compound, symmetry, system, functional, remark, result, experiment
CoGe₄Ni, R3̄m, -, r²SCAN, -, energy above the convex hull 47 meV/atom; cohesive energy of the solid 4.23 eV per atom; density of states at the Fermi energy 0.26 per eV per atom; bare Sommerfeld coefficient 3.66 mJ/(mol K²); mass density 7.60 g/cm3, -
β-SrSi2, I41/amd, -, r²SCAN, -, energy above the convex hull 11 meV/atom; cohesive energy of the solid 4.12 eV per atom; density of states at the Fermi energy 0.28 per eV per atom; bare Sommerfeld coefficient 1.98 mJ/(mol K²); mass density 3.50 g/cm3, "density = 3.51 g/cm³ (α-ThSi2 type, high-pressure high-temperature synthesised form, X-ray diffraction)"
Eu₅In₂Sb₆, Pbam, -, r2SCAN+rVV10, -, energy above the convex hull 0.0 meV/atom; cohesive energy of the solid 3.62 eV per atom; density of states at the Fermi energy 0.24 per eV per atom; bare Sommerfeld coefficient 7.3 mJ/(mol K²); mass density 6.97 g/cm3; DFT+SOC formation energy -1.005 eV per atom, density = 6.77 g/cm³ (theoretical density from unit cell)
CGaHf₃, Cmcm, -, r²SCAN, -, phonon contribution to the entropy (T = 50 K) 15.0 J/(mol K); phonon contribution to the entropy (T = 100 K) 52.5 J/(mol K); phonon contribution to the entropy (T = 200 K) 112.5 J/(mol K); phonon contribution to the entropy (T = 298 K) 154.5 J/(mol K); phonon contribution to the entropy (T = 600 K) 235.5 J/(mol K); phonon contribution to the entropy (T = 1000 K) 298.0 J/(mol K), -
HfN, P6₃/mmc, -, r²SCAN, -, energy above the convex hull 52 meV/atom; cohesive energy of the solid 7.44 eV per atom; density of states at the Fermi energy 0.22 per eV per atom; bare Sommerfeld coefficient 1.04 mJ/(mol K²); mass density 13.76 g/cm3; DFT+SOC formation energy -1.862 eV per atom, "HfN (B1, Fm-3m): Sommerfeld coefficient = 2.72 mJ/(mol K²) (low-temperature specific heat); HfN (Fm-3m): formation enthalpy = -369.3 kJ/mol (298 K); HfN (cubic, Fm-3m): cohesive energy = 7.57 eV per atom (atomization energy from thermochemical data at 298 K), density = 13.84 g/cm³ (theoretical)"
KCuHfS3, Cmcm, -, r²SCAN, -, CV at 50 K 43.8 J/(mol K); CV at 100 K 87.6 J/(mol K); CV at 200 K 126.6 J/(mol K); CV at 298 K 138.0 J/(mol K); CV at 600 K 146.4 J/(mol K); CV at 1000 K 148.8 J/(mol K), -
Sr3Nb2CS4, C2/c, -, "PET-OMat, harmonic, at constant volume, on a structure that the potential relaxed and DFT didn't", -, harmonic heat capacity at 298 K by a learned potential 224 J/(mol K), -
MoSi2-type Ti2Zn, I4/mmm, -, PBEsol+DMFT, -, coefficient of the T-linear term in the electronic heat capacity 8.646 mJ/(mol K²), -
CaY2Ge4O12, Cmme, -, r²SCAN, -, phonon contribution to the entropy (T = 50 K) 21 J/(mol K); phonon contribution to the entropy (T = 100 K) 87 J/(mol K); phonon contribution to the entropy (T = 200 K) 236 J/(mol K); phonon contribution to the entropy (T = 298 K) 361 J/(mol K); phonon contribution to the entropy (T = 600 K) 638 J/(mol K); phonon contribution to the entropy (T = 1000 K) 866 J/(mol K), -
Cd₂InPd, P6₃/mmc, -, r²SCAN, -, energy above the convex hull 25 meV/atom; cohesive energy of the solid 2.47 eV per atom; density of states at the Fermi energy 0.25 per eV per atom; bare Sommerfeld coefficient 2.32 mJ/(mol K²); mass density 9.16 g/cm3, -
V4CP2N, P-3m1, -, r²SCAN, -, energy above the convex hull 78 meV/atom; cohesive energy of the solid 5.61 eV per atom; density of states at the Fermi energy 0.56 per eV per atom; bare Sommerfeld coefficient 10.56 mJ/(mol K²); mass density 5.52 g/cm3, -
Ba₅Te₆Y, C2/m, -, r2SCAN+rVV10, -, energy above the convex hull 31 meV/atom; cohesive energy of the solid 4.53 eV per atom; density of states at the Fermi energy 0.26 per eV per atom; bare Sommerfeld coefficient 7.2 mJ/(mol K²); mass density 5.33 g/cm3; DFT+SOC formation energy -1.986 eV per atom, -
GeHfNi(101̄0) surface, P6₃mc, 3.5-Å-thick slab, PBEsol+DMFT, -, coefficient of the T-linear term in the electronic heat capacity 13.746 mJ/(mol K²), -
AlAsC₂V₄, P6̄m2, -, r²SCAN, -, energy above the convex hull 52 meV/atom; cohesive energy of the solid 5.63 eV per atom; density of states at the Fermi energy 0.49 per eV per atom; bare Sommerfeld coefficient 9.28 mJ/(mol K²); mass density 5.78 g/cm3, -
Ba2SrRuO6, I4/m, -1% biaxial strain in the (001) plane, PBEsol+DMFT, not the ground state, coefficient of the T-linear term in the electronic heat capacity 68.78 mJ/(mol K²), -
CrHfNbO₆, P4₂nm, -, r2SCAN+U, -, phonon contribution to the entropy (T = 50 K) 9.0 J/(mol K); phonon contribution to the entropy (T = 100 K) 35.1 J/(mol K); phonon contribution to the entropy (T = 200 K) 99.9 J/(mol K); phonon contribution to the entropy (T = 298 K) 159.3 J/(mol K); phonon contribution to the entropy (T = 600 K) 292.5 J/(mol K); phonon contribution to the entropy (T = 1000 K) 401.4 J/(mol K), -
CuNi₃Sc₄, P4/mmm, -, r²SCAN, -, energy above the convex hull 0.0 meV/atom; cohesive energy of the solid 4.66 eV per atom; density of states at the Fermi energy 0.61 per eV per atom; bare Sommerfeld coefficient 11.44 mJ/(mol K²); mass density 5.47 g/cm3, -
Ag3F4, R-3m, -, r2SCAN+rVV10, -, energy above the convex hull 100 meV/atom; cohesive energy of the solid 3.02 eV per atom; density of states at the Fermi energy 0.90 per eV per atom; bare Sommerfeld coefficient 14.91 mJ/(mol K²); mass density 6.62 g/cm3, -
AuCu3-type In₃Sc, Pm3̄m, -, "r2SCAN, harmonic", -, r2SCAN ratio of the top to the bottom of the first phonon gap (1 if gapless) 1; phonon zero-point energy computed with the r2SCAN functional 20.9 meV/atom; DFT (r2SCAN) vibrational entropy at T = 298 K 170.0 J/(mol K), -
NiPdSn₂, P3̄m1, -, PBEsol+DMFT, -, coefficient of the T-linear term in the electronic heat capacity 5.576 mJ/(mol K²), -
BiS₂, C2/m, -, r2SCAN+rVV10, -, phonon contribution to the entropy (T = 50 K) 19.5 J/(mol K); phonon contribution to the entropy (T = 100 K) 45.3 J/(mol K); phonon contribution to the entropy (T = 200 K) 84.9 J/(mol K); phonon contribution to the entropy (T = 298 K) 111.6 J/(mol K); phonon contribution to the entropy (T = 600 K) 162.0 J/(mol K); phonon contribution to the entropy (T = 1000 K) 199.8 J/(mol K), -
La2IrZn, P21/m, -, r²SCAN, -, energy above the convex hull 16 meV/atom; cohesive energy of the solid 4.72 eV per atom; density of states at the Fermi energy 0.84 per eV per atom; bare Sommerfeld coefficient 7.92 mJ/(mol K²); mass density 8.69 g/cm3; DFT+SOC formation energy -0.595 eV per atom, -
YFe2Co2B, Cmm2, -, r²SCAN, -, energy above the convex hull 90 meV/atom; cohesive energy of the solid 5.08 eV per atom; density of states at the Fermi energy 0.40 per eV per atom; bare Sommerfeld coefficient 5.64 mJ/(mol K²); mass density 7.10 g/cm3, -
B₂Co₃Y, P6/mmm, -, r²SCAN, -, energy above the convex hull 34 meV/atom; cohesive energy of the solid 5.52 eV per atom; density of states at the Fermi energy 0.32 per eV per atom; bare Sommerfeld coefficient 4.56 mJ/(mol K²); mass density 7.40 g/cm3, Sommerfeld coefficient = 13.92 mJ/(mol K²) (specific heat)
ordered GeTe₀.₅Se₀.₅, Pm, -, r2SCAN+rVV10, -, phonon contribution to the entropy (T = 50 K) 13.6 J/(mol K); phonon contribution to the entropy (T = 100 K) 36.0 J/(mol K); phonon contribution to the entropy (T = 200 K) 66.6 J/(mol K); phonon contribution to the entropy (T = 298 K) 85.6 J/(mol K); phonon contribution to the entropy (T = 600 K) 120.0 J/(mol K); phonon contribution to the entropy (T = 1000 K) 145.4 J/(mol K), -
ordered CdTe₀.₂Se₀.₈, P3m1, -, r2SCAN+rVV10, -, CV at 50 K 23.2 J/(mol K); CV at 100 K 38.2 J/(mol K); CV at 200 K 46.4 J/(mol K); CV at 298 K 48.2 J/(mol K); CV at 600 K 49.4 J/(mol K); CV at 1000 K 49.8 J/(mol K), -
CrNiO₅P, C2/c, -, r2SCAN+U, -, phonon contribution to the entropy (T = 50 K) 4.0 J/(mol K); phonon contribution to the entropy (T = 100 K) 21.6 J/(mol K); phonon contribution to the entropy (T = 200 K) 71.2 J/(mol K); phonon contribution to the entropy (T = 298 K) 118.4 J/(mol K); phonon contribution to the entropy (T = 600 K) 227.2 J/(mol K); phonon contribution to the entropy (T = 1000 K) 320.8 J/(mol K), -
LaNi₂Sb₂, C2/m, -, r²SCAN, -, energy above the convex hull 31 meV/atom; cohesive energy of the solid 4.38 eV per atom; density of states at the Fermi energy 0.45 per eV per atom; bare Sommerfeld coefficient 5.35 mJ/(mol K²); mass density 8.06 g/cm3; DFT+SOC formation energy -0.709 eV per atom, -
Ir₃Ti₂Zn₂, C2/m, -, r²SCAN, -, energy above the convex hull 95 meV/atom; cohesive energy of the solid 5.48 eV per atom; density of states at the Fermi energy 0.45 per eV per atom; bare Sommerfeld coefficient 7.42 mJ/(mol K²); mass density 12.84 g/cm3; DFT+SOC formation energy -0.654 eV per atom, -
ordered Ta₀.₅Nb₀.₅Pd, P4/mmm, -, r²SCAN, -, energy above the convex hull 65 meV/atom; cohesive energy of the solid 5.94 eV per atom; density of states at the Fermi energy 0.75 per eV per atom; bare Sommerfeld coefficient 3.56 mJ/(mol K²); mass density 12.57 g/cm3; DFT+SOC formation energy -0.291 eV per atom, -
Y3GeTe2, C2/m, -, r2SCAN+rVV10, -, energy above the convex hull 0.0 meV/atom; cohesive energy of the solid 5.21 eV per atom; density of states at the Fermi energy 0.33 per eV per atom; bare Sommerfeld coefficient 4.68 mJ/(mol K²); mass density 5.90 g/cm3; DFT+SOC formation energy -1.521 eV per atom, -
NbSbTi, I4mm, -, PBEsol+DMFT, -, coefficient of the T-linear term in the electronic heat capacity 5.430 mJ/(mol K²), -